With DFT (PBEsol), we obtain for a two-dimensional (2D) nanosheet of GaSe2 a valence band maximum below the vacuum level of 4.77 eV.
With DFT (r2SCAN), we obtain for the AgGaSeS (110) surface (Cc, #9) (Se termination above Ga, from the bulk band edges) a valence band maximum below the vacuum level of 5.79 eV.
Calculations on the (100) surface of MgAl2O4 spinel (Fd-3m) with DFT (r2SCAN) yield a valence band maximum below the vacuum level of 6.52 eV.
With r2SCAN+U, we obtain for the MnFeV4O12 (010) surface (C2, #5) (2 O termination above FeV2, from the bulk band edges) a valence band maximum below the vacuum level of 6.97 eV.
Calculations on the HgP2 (001) surface (P4_32_12, #96) (film 4.9 angstroms in thickness) with DFT (PBEsol) yield a valence band maximum below the vacuum level of 4.84 eV.
With DFT (r2SCAN), we obtain for the Ca5P8 (131) surface (C2/m, #12) (P termination above P and Ca5P4, from the bulk band edges) a valence band maximum below the vacuum level of 4.42 eV.
Calculations on the (001) surface of Ag2Ga2TeS3 (C2) (ending in S over Ga, from the bulk band edges) with DFT (r2SCAN) yield a valence band maximum below the vacuum level of 6.03 eV.
Calculations on the (11-20) surface of BaSn3O4 (P-62c) (ending in half a plane of Sn over Sn, half a plane of O, O, half a plane of Sn and BaO, from the bulk band edges) with hybrid DFT (HSE06) yield a valence band maximum below the vacuum level of 5.42 eV.
Calculations on the (101) surface of CuRhSiS4 (Imma) (ending in half a plane of Si over Cu, from the bulk band edges) with DFT (r2SCAN) yield a valence band maximum below the vacuum level of 5.60 eV.
With hybrid DFT (HSE06), we obtain for the Pb2(SO4)F2 (31-1) surface (C2/c, #15) (O (out of PbOF) termination above PbF (out of PbOF) and S, from the bulk band edges) a valence band maximum below the vacuum level of 6.89 eV.
With DFT (r2SCAN), we obtain for the Mg2HgCdS4 (001) surface (I-42m, #121) (half a plane of HgCd termination above 2 S, from the bulk band edges) a valence band maximum below the vacuum level of 6.48 eV.
With r2SCAN+rVV10, we obtain for the (01-1) surface of CuSeO4·5H2O (P-1) (ending in H (out of SeH) over OH (out of O2H), O (out of OH), H, H (out of OH), O (out of O2H), OH, Se (out of SeH) and H, from the bulk band edges) a valence band maximum below the vacuum level of 6.09 eV.
With hybrid DFT (HSE06), we obtain for the (10-10) surface of Rb2TiSi3O9 (P63/m) (ending in half a plane of O over O, from the bulk band edges) a valence band maximum below the vacuum level of 7.26 eV.
Calculations on the Sr3V2H2O5 (103) surface (Immm, #71) (H termination above Sr and VO, from the bulk band edges) with hybrid DFT (HSE06) yield a valence band maximum below the vacuum level of 4.63 eV.
Calculations on the CaBe2As2 (103) surface (I4/mmm, #139) with r2SCAN+rVV10 yield a valence band maximum below the vacuum level of 4.23 eV.
Calculations on the WMo3S8 (0001) surface (P-6m2, #187) (S termination above W, from the bulk band edges) with hybrid DFT (HSE06) yield a valence band maximum below the vacuum level of 5.60 eV.
With hybrid DFT (HSE06), we obtain for the BiF3 (0001) surface (P-3c1, #165) (film 7.2 angstroms in thickness) a valence band maximum below the vacuum level of 9.32 eV.
With DFT (r2SCAN), we obtain for the PdAu2F8 (010) surface (P2_1/c, #14) (F termination above Au, from the bulk band edges) a valence band maximum below the vacuum level of 8.95 eV.
With hybrid DFT (HSE06), we obtain for the α-Mn2SiO4 (110) surface (2 O termination above SiO, from the bulk band edges) a valence band maximum below the vacuum level of 7.03 eV.
With hybrid DFT (HSE06), we obtain for the BeZnS2 (100) surface (Pna2_1, #33) (film 15.5 angstroms in thickness) a valence band maximum below the vacuum level of 6.87 eV.
Calculations on the (111) surface of Ba2MnTeO6 (Fm-3m) (ending in half a plane of Mn over BaO3, from the bulk band edges) with hybrid DFT (HSE06) yield a valence band maximum below the vacuum level of 3.83 eV.
Calculations on the (001) surface of EuCl2 (Pnma) (ending in Cl over Eu, Cl and Cl, from the bulk band edges) with r2SCAN+rVV10 yield a valence band maximum below the vacuum level of 2.91 eV.
Calculations on the SrNdInO4 (110) surface (I4mm, #107) with DFT (r2SCAN) (remark: 4f levels left out) yield a valence band maximum below the vacuum level of 5.70 eV.
Calculations on the Ag3InAl2Se6 (110) surface (I-4, #82) (3 Se termination above Ag3In2Al, from the bulk band edges) with hybrid DFT (HSE06) yield a valence band maximum below the vacuum level of 6.24 eV.